{"formula": "Ag15GeN32P15Zn", "sg": "I-4", "xc": "r2SCANh", "magnetic moment [μB/formula unit]": 0.00}
{"formula": "RbRaZn2Sb4", "sg": "P4mm", "xc": "r2SCAN+rVV10", "magnetic moment [μB/formula unit]": 0.00}
{"formula": "manganese iron rhodium antimonide (Mn2FeRh4Sb)", "sg": "I4/mmm", "xc": "DFT (r2SCAN)", "net magnetisation per formula unit [Bohr magnetons]": 14.75}
{"formula": "lead bismuth titanium oxide (Pb17BiTi6O36)", "sg": "P1", "xc": "r2SCAN+rVV10", "magnetic moment [μB/formula unit]": 0.00}
{"formula": "Ag2AsIrO6", "sg": "P-1", "xc": "DFT (r2SCAN)", "magnetic moment [μB per formula unit]": 0.00}
{"formula": "Hf2Sb", "sg": "C2/m", "xc": "DFT (r2SCAN)", "net magnetisation per formula unit [Bohr magnetons]": 0.00}
{"formula": "Ti-Cu-In compound Ti4Cu2In5", "sg": "P2/m", "xc": "DFT (r2SCAN)", "total spin moment [μB/formula unit]": 0.00}
{"formula": "CdNiO6Si2", "sg": "C2/c", "xc": "HSEsol", "remark": "other calculations of this phase find no net moment", "net moment [μB/formula unit]": 2.0}
{"formula": "KBa2CuO3", "sg": "P4/mmm", "xc": "DFT (PBE)", "total magnetic moment [μB/formula unit]": 0.00}
{"formula": "dinickel phosphide", "sg": "P-62m", "xc": "OFR2", "magnetic moment per formula unit [μB]": 0.00}
{"formula": "Mg-Hf-Ti-Pt compound Mg3HfTi2Pt6", "sg": "Cmmm", "xc": "optB86b-vdW", "remark": "another spin order may be lower", "magnetic moment [μB/formula unit]": 1.32}
{"formula": "cesium manganese sulfide (Cs2MnS2)", "sg": "Ibam", "xc": "DFT (PBE)", "remark": "other calculations of this phase find no net moment", "net moment [μB/formula unit]": 5.0}
{"formula": "beryllium manganese telluride (BeMn3Te4)", "sg": "P3m1", "xc": "hybrid DFT (HSE06)", "remark": "not the ground state", "net moment per formula unit [μB]": 15.00}
{"formula": "palladium platinum phosphide (PdPtP4)", "sg": "P21/c", "xc": "r2SCAN+rVV10", "net magnetic moment [μB per formula unit]": 0.00}
{"formula": "copper cobalt selenide (CuCo2Se3)", "sg": "Cmcm", "xc": "r2SCAN+rVV10", "net magnetic moment [μB/formula unit]": 0.00}
{"formula": "N2OSr3Zn", "sg": "P4/mmm", "xc": "hybrid DFT (HSE06)", "magnetic moment [μB per formula unit]": 0.00}